Task: estimate the r²SCAN result for Ni2HfGa (P63/mmc).
Answer: EFG V_zz (Ni) -3.72 ×10²¹ V/m², η_Q(Ni) 0.00, Ni NQCC (absolute value) 14.6 MHz, frequency of the uppermost Ni NQR line 7.28 MHz, EFG V_zz (Hf) -14.6 ×10²¹ V/m² and η_Q(Hf) 0.00

Task: estimate the r²SCAN result for NASICON-type Na₄Hf₂Ge₃O₁₂.
Answer: EFG V_zz (Hf) 9.44 ×10²¹ V/m², η_Q(Hf) 0.00, Hf NQCC (absolute value) 769 MHz, frequency of the uppermost Hf NQR line 165 MHz, EFG V_zz (Ge) 2.51 ×10²¹ V/m² and η_Q(Ge) 0.62

Q: What does r²SCAN+U give for rubidium potassium copper fluoride (RbK₂Cu₂F₇) (I4/mmm)?
A: The EFG V_zz (Rb) is 0.085 ×10²¹ V/m², the η_Q(Rb) is 0.00, the Rb NQCC (absolute value) is 0.274 MHz, the frequency of the uppermost Rb NQR line is 0.137 MHz, the EFG V_zz (K) is -0.97 ×10²¹ V/m² and the η_Q(K) is 0.00.

Task: estimate the r²SCAN+U result for Tl₂PuI₂Br₄ (C2/m).
Answer: EFG V_zz (Br) 7.35 ×10²¹ V/m², η_Q(Br) 0.12, Br NQCC (absolute value) 54.9 MHz and frequency of the uppermost Br NQR line 27.5 MHz

Task: estimate the r²SCAN result for CaCoGa2 (R-3m).
Answer: EFG V_zz (Ca) -1.09 ×10²¹ V/m², η_Q(Ca) 0.02, Ca NQCC (absolute value) 1.08 MHz, frequency of the uppermost Ca NQR line 0.231 MHz, EFG V_zz (Co) 4.37 ×10²¹ V/m² and η_Q(Co) 0.30

Q: What does r²SCAN+rVV10 give for NbI₃BrCl (P-1)?
A: The EFG V_zz (Nb) is -9.77 ×10²¹ V/m², the η_Q(Nb) is 0.31, the Nb NQCC (absolute value) is 75.6 MHz, the frequency of the uppermost Nb NQR line is 12.5 MHz, the EFG V_zz (Br) is 13.5 ×10²¹ V/m² and the η_Q(Br) is 0.17.

Task: estimate the r²SCAN result for MgTi₂Rh₃ intermetallic (P4/mmm).
Answer: EFG V_zz (Mg) -0.07 ×10²¹ V/m², η_Q(Mg) 0.00, Mg NQCC (absolute value) 0.332 MHz, frequency of the uppermost Mg NQR line 0.100 MHz, EFG V_zz (Ti) 1.13 ×10²¹ V/m² and η_Q(Ti) 0.00

Task: estimate the r²SCAN result for SrGa2Ge2O8 (P21/c).
Answer: EFG V_zz (Sr) 4.39 ×10²¹ V/m², η_Q(Sr) 0.92, Sr NQCC (absolute value) 32.4 MHz and frequency of the uppermost Sr NQR line 5.01 MHz

Task: estimate the r²SCAN result for potassium thallium cadmium fluoride (KTlCdF₄) (I4mm).
Answer: EFG V_zz (K) -1.54 ×10²¹ V/m², η_Q(K) 0.00, K NQCC (absolute value) 2.24 MHz, frequency of the uppermost K NQR line 1.12 MHz, EFG V_zz (Tl) -15.7 ×10²¹ V/m² and η_Q(Tl) 0.00

Q: What does r²SCAN give for europium silver scandium sulfide (EuAgScS₃) (C2/m)?
A: The EFG V_zz (Ag) is -6.52 ×10²¹ V/m², the η_Q(Ag) is 0.12, the EFG V_zz (Eu) is -6.47 ×10²¹ V/m², the η_Q(Eu) is 0.81, the Eu NQCC (absolute value) is 141 MHz and the frequency of the uppermost Eu NQR line is 38.5 MHz.

Q: What does r²SCAN give for LaAgIn intermetallic (P-62m)?
A: The EFG V_zz (La) is 2.06 ×10²¹ V/m², the η_Q(La) is 0.80, the La NQCC (absolute value) is 10.2 MHz, the frequency of the uppermost La NQR line is 2.05 MHz, the EFG V_zz (In) is 6.96 ×10²¹ V/m² and the η_Q(In) is 0.23.

Task: estimate the r²SCAN+U+rVV10 result for Rb₂CuBr₂Cl₂ (Cmce).
Answer: EFG V_zz (Rb) 0.45 ×10²¹ V/m², η_Q(Rb) 0.02, Rb NQCC (absolute value) 1.45 MHz, frequency of the uppermost Rb NQR line 0.727 MHz, EFG V_zz (Cu) -11.3 ×10²¹ V/m² and η_Q(Cu) 0.02

Task: estimate the r²SCAN result for strontium tantalum oxide (Sr₃Ta₂O₈) (R-3m).
Answer: EFG V_zz (Ta) 0.83 ×10²¹ V/m², η_Q(Ta) 0.00, Ta NQCC (absolute value) 63.7 MHz and frequency of the uppermost Ta NQR line 13.6 MHz

Task: estimate the r²SCAN result for lanthanum iridium tin arsenide (LaIr₂SnAs) (P4/nmm).
Answer: EFG V_zz (La) -1.83 ×10²¹ V/m², η_Q(La) 0.00, La NQCC (absolute value) 9.13 MHz, frequency of the uppermost La NQR line 1.96 MHz, EFG V_zz (Sn) -5.32 ×10²¹ V/m² and η_Q(Sn) 0.00

Task: estimate the r²SCAN result for tantalum cobalt antimonide (Ta₄Co₅Sb₅) (I-4).
Answer: EFG V_zz (Ta) -2.67 ×10²¹ V/m², η_Q(Ta) 0.55, Ta NQCC (absolute value) 205 MHz and frequency of the uppermost Ta NQR line 42.5 MHz

Q: What does r²SCAN give for Li₃Mg₂SbS₆ (C2/m)?
A: The EFG V_zz (Mg) is 0.168 ×10²¹ V/m², the η_Q(Mg) is 0.73, the Mg NQCC (absolute value) is 0.810 MHz, the frequency of the uppermost Mg NQR line is 0.224 MHz, the EFG V_zz (Sb) is 0.78 ×10²¹ V/m² and the η_Q(Sb) is 0.27.

Task: estimate the r²SCAN result for thulium silver hafnium sulfide (TmAgHfS₄) (Imma).
Answer: EFG V_zz (Ag) 0.49 ×10²¹ V/m², η_Q(Ag) 0.44, EFG V_zz (Hf) -8.56 ×10²¹ V/m², η_Q(Hf) 0.29, Hf NQCC (absolute value) 698 MHz and frequency of the uppermost Hf NQR line 148 MHz

Q: What does r²SCAN give for LiBeBO3 (P-1)?
A: The EFG V_zz (Li) is -0.09 ×10²¹ V/m², the η_Q(Li) is 0.43, the Li NQCC (absolute value) is 0.087 MHz, the frequency of the uppermost Li NQR line is 0.045 MHz, the EFG V_zz (Be) is 0.34 ×10²¹ V/m² and the η_Q(Be) is 0.84.

Q: What does r²SCAN give for La₂Mg₁₆Zn intermetallic (R3m)?
A: The EFG V_zz (Zn) is -1.05 ×10²¹ V/m², the η_Q(Zn) is 0.00, the Zn NQCC (absolute value) is 3.09 MHz and the frequency of the uppermost Zn NQR line is 0.927 MHz.

Q: What does r²SCAN give for barium silver arsenide (BaAg₃As₂) (C2/m)?
A: The EFG V_zz (Ba) is -1.68 ×10²¹ V/m², the η_Q(Ba) is 0.94, the Ba NQCC (absolute value) is 9.57 MHz and the frequency of the uppermost Ba NQR line is 5.44 MHz.

Task: estimate the r²SCAN result for SrYBS₄ (P2₁/m).
Answer: EFG V_zz (Sr) 2.84 ×10²¹ V/m², η_Q(Sr) 0.70, Sr NQCC (absolute value) 20.9 MHz, frequency of the uppermost Sr NQR line 3.35 MHz, EFG V_zz (Y) 6.09 ×10²¹ V/m² and η_Q(Y) 0.98

Q: What does r²SCAN give for titanium vanadium carbide (Ti₂VC₃) (Immm)?
A: The EFG V_zz (Ti) is -0.61 ×10²¹ V/m², the η_Q(Ti) is 0.82, the Ti NQCC (absolute value) is 3.65 MHz, the frequency of the uppermost Ti NQR line is 0.725 MHz, the EFG V_zz (V) is -1.17 ×10²¹ V/m² and the η_Q(V) is 0.29.

Task: estimate the r²SCAN+rVV10 result for rubidium cadmium tin sulfide (Rb₂Cd₃Sn₂S₈) (P-1).
Answer: EFG V_zz (Rb) 1.84 ×10²¹ V/m², η_Q(Rb) 0.39, Rb NQCC (absolute value) 5.93 MHz, frequency of the uppermost Rb NQR line 3.04 MHz, EFG V_zz (Sn) 9.49 ×10²¹ V/m² and η_Q(Sn) 0.66

Q: What does r²SCAN give for V₂IrGa intermetallic (Immm)?
A: The EFG V_zz (V) is -2.31 ×10²¹ V/m², the η_Q(V) is 0.85, the V NQCC (absolute value) is 2.90 MHz, the frequency of the uppermost V NQR line is 0.573 MHz, the EFG V_zz (Ga) is 4.00 ×10²¹ V/m² and the η_Q(Ga) is 0.41.

Q: What does r²SCAN give for Zr6ZnC4 (Cmcm)?
A: The EFG V_zz (Zn) is -1.86 ×10²¹ V/m², the η_Q(Zn) is 0.88, the Zn NQCC (absolute value) is 5.49 MHz and the frequency of the uppermost Zn NQR line is 1.48 MHz.

Q: What does r²SCAN+U give for cesium bismuth copper fluoride (Cs₂BiCu₃F₁₂) (R-3m)?
A: The EFG V_zz (Cs) is -0.59 ×10²¹ V/m², the η_Q(Cs) is 0.30, the Cs NQCC (absolute value) is 0.049 MHz, the frequency of the uppermost Cs NQR line is 0.010 MHz, the EFG V_zz (Bi) is 8.64 ×10²¹ V/m² and the η_Q(Bi) is 0.04.

Task: estimate the r²SCAN+rVV10 result for C12H12Ag2CoN8 (P-421c).
Answer: EFG V_zz (Ag) -26.5 ×10²¹ V/m², η_Q(Ag) 0.16, EFG V_zz (Co) 1.45 ×10²¹ V/m², η_Q(Co) 0.00, Co NQCC (absolute value) 14.7 MHz and frequency of the uppermost Co NQR line 3.16 MHz

Task: estimate the r²SCAN result for CuAlGe2S6 (C2/c).
Answer: EFG V_zz (Cu) -1.13 ×10²¹ V/m², η_Q(Cu) 0.36, Cu NQCC (absolute value) 6.03 MHz, frequency of the uppermost Cu NQR line 3.08 MHz, EFG V_zz (Al) 0.99 ×10²¹ V/m² and η_Q(Al) 0.92

Task: estimate the r²SCAN+rVV10 result for C₃H₆MnN₄O₄ (Pca2₁).
Answer: EFG V_zz (Mn) 1.21 ×10²¹ V/m², η_Q(Mn) 0.87, Mn NQCC (absolute value) 9.66 MHz and frequency of the uppermost Mn NQR line 2.61 MHz

Task: estimate the r²SCAN result for Nb2Cr4Ge3C3 (C2/c).
Answer: EFG V_zz (Nb) -2.78 ×10²¹ V/m², η_Q(Nb) 0.07, Nb NQCC (absolute value) 21.5 MHz and frequency of the uppermost Nb NQR line 3.58 MHz

Task: estimate the r²SCAN result for zinc chromium selenide (Zn₄CrSe₅) (Cm).
Answer: EFG V_zz (Cr) -2.36 ×10²¹ V/m², η_Q(Cr) 0.50, Cr NQCC (absolute value) 8.58 MHz and frequency of the uppermost Cr NQR line 4.46 MHz

Task: estimate the r²SCAN result for yttrium niobium nitride (Y₅NbN₆) (C2/m).
Answer: EFG V_zz (Nb) 1.48 ×10²¹ V/m², η_Q(Nb) 0.33, Nb NQCC (absolute value) 11.5 MHz and frequency of the uppermost Nb NQR line 1.89 MHz